{"formula": "In5YO2", "sg": "#164", "xc": "r²SCAN", "unit cell volume [Å³]": 180.7, "number of formula units Z": 1}
{"formula": "KS8", "sg": "I-4m2", "xc": "HSE06", "volume of the conventional unit cell [Å³]": 559.9, "number of formula units Z": 2, "volume per atom [Å³]": 31.10}
{"formula": "GeSi4As", "sg": "#166", "xc": "r²SCAN+D4", "unit cell volume (hexagonal axes) [Å³]": 767.2, "number of atoms in the cell": 36}
{"formula": "Al2Cu", "sg": "#65", "xc": "PBEsol", "cell volume V (12 atoms) [Å³]": 171.2}
{"formula": "ZrTi2S6", "sg": "C2/m", "xc": "r²SCAN+rVV10", "conventional cell volume (Z = 10) [Å³]": 1844}
{"formula": "GaIr2O6", "sg": "P42/mnm", "xc": "r²SCAN", "unit-cell volume [Å³]": 187.0, "number of atoms in the cell": 18, "volume per atom [Å³]": 10.39}
{"formula": "VTiNb2O8", "sg": "#8", "xc": "MACE-MPA-0 (machine-learned potential)", "cell volume V (Z = 2) [Å³]": 323.3}
{"formula": "Ti3Fe2Pd", "sg": "P4/mmm", "xc": "PBEsol", "cell volume [Å³]": 79.85, "number of formula units Z": 1}
{"formula": "Ba2OI2", "sg": "#72", "xc": "r²SCAN", "conventional cell volume [Å³]": 730.2, "number of formula units Z": 4}
{"formula": "Pt3Te2", "sg": "R32", "xc": "r²SCAN", "unit cell volume (hexagonal axes, Z = 3) [Å³]": 319.0}
{"formula": "chalcopyrite GaLiTe2", "xc": "RPBE", "cell volume V [Å³]": 514.6, "number of atoms in the cell": 16, "volume per atom [Å³]": 32.16}
{"formula": "ZrHfGe2O8", "sg": "#115", "xc": "SevenNet-l3i5 (machine-learned potential)", "cell volume V [Å³]": 132.0, "number of atoms in the cell": 12}
{"formula": "Al3Ga5N3As5", "sg": "#156", "xc": "PET-OMAD-S (machine-learned potential)", "volume of the conventional unit cell (Z = 1) [Å³]": 287.7}
{"formula": "PdFeMn", "sg": "#42", "xc": "MACE-MPA-0 (machine-learned potential)", "unit cell volume [Å³]": 165.3, "number of formula units Z": 4}
{"formula": "Hg5Cd12GeSe6S12", "sg": "Cm", "xc": "r²SCAN+rVV10", "unit-cell volume [Å³]": 1874, "number of formula units Z": 2}
{"formula": "MgGeSe2", "sg": "#164", "xc": "SCAN", "volume of the conventional unit cell [Å³]": 87.41, "number of atoms in the cell": 4}
{"formula": "Sn5Rh3Ce2", "sg": "#36", "xc": "r²SCAN", "cell volume V [Å³]": 870.4, "number of formula units Z": 4}
{"formula": "CaC12", "sg": "#191", "xc": "r²SCAN+rVV10", "unit cell volume (Z = 1) [Å³]": 123.2}
{"formula": "Ga2Mg3N4", "sg": "#15", "xc": "r²SCAN", "cell volume V (Z = 4) [Å³]": 405.0}
{"formula": "In8SeS4Te3", "sg": "Cmm2", "xc": "PET-OMat-S (machine-learned potential)", "conventional cell volume [Å³]": 950.3, "number of atoms in the cell": 32}
{"formula": "Cu3TaTe2Se2", "sg": "Cmm2", "xc": "HSE06+D3", "unit cell volume [Å³]": 369.3, "number of atoms in the cell": 16, "volume per atom [Å³]": 23.08}
{"formula": "Ga2Al2Ba", "sg": "#139", "xc": "rev-vdW-DF2", "conventional cell volume (10 atoms) [Å³]": 229.3}
{"formula": "HfN", "sg": "P63/mmc", "xc": "PBEsol", "unit cell volume (4 atoms) [Å³]": 45.67, "volume per atom [Å³]": 11.42}
{"formula": "ZnSn2PbS4", "sg": "#8", "xc": "PBEsol0+SOC", "conventional cell volume (Z = 2) [Å³]": 390.7}